First-principles data

GaAl14Si (space group Amm2)
functional: r2SCAN
remark: metallic, and in good metals electrons carry most of the heat
B/G ratio: 2.86
longitudinal wave velocity: 6.48 km/s
transverse sound velocity: 3.16 km/s
average speed of sound: 3.55 km/s
Debye temperature θD: 421 K
κL,min: 1.1 W/mK

VFe4Ga (space group Cmmm)
functional: r2SCAN
R(450 nm): 55 %
R(550 nm): 54 %
R(633 nm): 55 %
R(650 nm): 55 %

Li2Ti7Nb6O30 (space group P3)
functional: r2SCAN with the gap of HSE06, with independent particles
extinction coefficient k of the film at 532 nm: 0.00
film n at 532 nm: 2.37

Fe2TlSe2 (space group I4/mmm)
functional: PBEsol+DMFT
max. long-lived d moment (PM state): 2.404 μ_B
largest instantaneous d-electron local moment: 2.681 μ_B

Nb2VW3Mo6 (space group Immm)
functional: r2SCAN
imaginary part of the interband dielectric function at 0.5 eV: 48
imaginary part of the interband dielectric function at 0.75 eV: 32
imaginary part of the interband dielectric function at 1 eV: 36
imaginary part of the interband dielectric function at 1.25 eV: 37
imaginary part of the interband dielectric function at 1.5 eV: 33
imaginary part of the interband dielectric function at 2 eV: 27

AuSnP (space group C2)
functional: PBEsol
formation energy per atom: -0.12 eV atom⁻¹

Fe3GeC (space group C2/c)
functional: r2SCAN
formation energy per atom: 0.15 eV atom⁻¹

Cu3Ti4O12 (space group Im-3)
functional: r2SCAN
Ti quadrupolar coupling constant CQ (absolute value): 5.36 MHz
highest Ti NQR frequency: 1.15 MHz
electric field gradient Vzz at O: 7.61 ×10²¹ V/m²
ηQ(O): 0.65
O quadrupolar coupling constant CQ (absolute value): 4.71 MHz
highest O NQR frequency: 1.32 MHz